| compound | space group | case | functional | remark | relative DMFT spectral weight of the magnetic ions at the poorer gap edge (taken as 0 for no gap or a gap set by a wide band) [%] | electronic heat capacity coefficient by DMFT [mJ/(mol K²)] |
|---|---|---|---|---|---|---|
| HfCr2 | Fd-3m | - | PBEsol+DMFT at 600 K with a fixed double counting | - | 0.00 | 5.01 |
| V<sub>3</sub>ZnN | R-3m | double counting: fixed, bands: pbesol, kelvin: 600 | PBEsol+DMFT at 600 K with a fixed double counting | - | 0.00 | 31.0 |
| V<sub>4</sub>MnFe<sub>3</sub> | P-4m2 | - | r²SCAN+DMFT at 600 K with a fixed double counting | - | 0.00 | 56 |
| NbV<sub>5</sub>Au<sub>2</sub> | P-4m2 | double counting: fixed, bands: r2scan, kelvin: 600 | r²SCAN+DMFT at 600 K with a fixed double counting | - | 0.00 | 60.8 |
| DyCr<sub>2</sub>Si<sub>2</sub>C | P4/mmm | - | r²SCAN+DMFT at 600 K with a fixed double counting | 4f levels left out | 0.00 | 15.78 |
| Ti<sub>4</sub>GeN<sub>2</sub> | Cmcm | - | PBEsol+DMFT at 600 K with a fixed double counting | - | 0.00 | 9.31 |
| LuVGe | I4/mmm | double counting: fixed, bands: r2scan, kelvin: 600 | r²SCAN+DMFT at 600 K with a fixed double counting | - | 0.00 | 9.6 |
| Ti<sub>5</sub>CuSb<sub>3</sub> | P6<sub>3</sub>/mcm | - | PBEsol+DMFT at 600 K with a fixed double counting | - | 0.00 | 14.49 |
| TmNiGa | Pnma | - | r²SCAN+DMFT at 600 K with a fixed double counting | 4f levels left out | 0.00 | 4.11 |
| ZrTi<sub>3</sub>Mn<sub>6</sub>Co<sub>2</sub> | P3m1 | double counting: fixed, bands: pbesol, kelvin: 600 | PBEsol+DMFT at 600 K with a fixed double counting | - | 0.00 | 142 |
| Co4Ge5 | Pnma | - | r²SCAN+DMFT at 600 K with a fixed double counting | - | 0.00 | 17.1 |
| HfMn<sub>2</sub>H<sub>2</sub> | I-4 | double counting: fixed, bands: r2scan, kelvin: 600 | r²SCAN+DMFT at 600 K with a fixed double counting | - | 0.00 | 52.0 |
| TiMoC<sub>2</sub> | R-3m | - | PBEsol+DMFT at 600 K with a fixed double counting | - | 0.00 | 3.6 |
| W<sub>3</sub>CrB<sub>3</sub> | Cmcm | - | r²SCAN+DMFT at 600 K with a fixed double counting | - | 0.00 | 6.51 |
| V<sub>5</sub>Fe<sub>4</sub>B<sub>2</sub> | Cmmm | double counting: fixed, bands: r2scan, kelvin: 600 | r²SCAN+DMFT at 600 K with a fixed double counting | - | 0.00 | 92 |
| Ti<sub>2</sub>Sn<sub>3</sub> | Cmce | - | PBEsol+DMFT at 600 K with a fixed double counting | - | 0.00 | 7.5 |
| Ti<sub>4</sub>CuBi<sub>2</sub> | I4/mcm | - | r²SCAN+DMFT at 600 K with a fixed double counting | - | 0.00 | 36.12 |
| MoMn<sub>2</sub>C | Cmcm | double counting: fixed, bands: pbesol, kelvin: 600 | PBEsol+DMFT at 600 K with a fixed double counting | - | 0.00 | 30.4 |
| TiGeSi | Cmcm | - | PBEsol+DMFT at 600 K with a fixed double counting | - | 0.00 | 2.01 |
| La<sub>12</sub>Ni<sub>6</sub>Te | Im-3 | - | PBEsol+DMFT at 600 K with a fixed double counting | - | 0.00 | 54.0 |
| Cr23C6-type Sc<sub>2</sub>Ni<sub>21</sub>B<sub>6</sub> | - | - | PBEsol+DMFT at 600 K with a fixed double counting | - | 0.00 | 59.2 |
| HfFe2Co2Al8 | C2/m | double counting: fixed, bands: r2scan, kelvin: 600 | r²SCAN+DMFT at 600 K with a fixed double counting | - | 0.00 | 78 |
| NbV<sub>2</sub>Ga | Fm-3m | double counting: fixed, bands: pbesol, kelvin: 600 | PBEsol+DMFT at 600 K with a fixed double counting | - | 0.00 | 8.4 |
| Ca<sub>5</sub>Ni<sub>3</sub> | C2/m | double counting: fixed, bands: pbesol, kelvin: 600 | PBEsol+DMFT at 600 K with a fixed double counting | - | 0.00 | 11.36 |
| gamma-brass Ni<sub>2</sub>Zn<sub>11</sub> | - | - | r²SCAN+DMFT at 600 K with a fixed double counting | - | 0.00 | 3.5 |
| Ti<sub>4</sub>As<sub>3</sub> | I-43d | - | r²SCAN+DMFT at 600 K with a fixed double counting | - | 0.00 | 19.11 |
| Hf<sub>3</sub>Ir<sub>2</sub>In<sub>3</sub> | P-62m | - | r²SCAN+DMFT at 600 K with a fixed double counting | - | 0.00 | 6.4 |
| Ti<sub>8</sub>C | Fm-3m | double counting: fixed, bands: pbesol, kelvin: 600 | PBEsol+DMFT at 600 K with a fixed double counting | - | 0.00 | 27 |
| Zr<sub>2</sub>Fe<sub>3</sub>Ge | P6<sub>3</sub>/mmc | - | PBEsol+DMFT at 600 K with a fixed double counting | - | 0.00 | 109.8 |
| TaNiB | P-62m | - | PBEsol+DMFT at 600 K with a fixed double counting | - | 0.00 | 1.8 |
| V<sub>3</sub>Co<sub>3</sub>Ga<sub>2</sub> | Pn-3m | - | PBEsol+DMFT at 600 K with a fixed double counting | - | 0.00 | 46.88 |
| VCrC | P2<sub>1</sub>2<sub>1</sub>2 | - | PBEsol+DMFT at 600 K with a fixed double counting | - | 0.00 | 5.58 |